Calculated properties

r2SCAN meta-GGA gives Be6Al6C3Se5S4 [P1] a volume of the conventional unit cell (Z = 1) of 384.0 Å³ and a volume per atom of 16.00 Å³.

r2SCAN meta-GGA gives HfNi15 [P4/mmm] a conventional cell volume of 177.3 Å³ and a number of atoms in the cell of 16.

r2SCANh gives CdSb-type ZnAs a unit cell volume of 310.1 Å³, a number of formula units Z of 8 and a volume per atom of 19.38 Å³.

r2SCAN meta-GGA predicts that In2AlNP2 [P3m1, trigonal] has a volume of the conventional unit cell of 121.5 Å³ and a number of atoms in the cell of 6.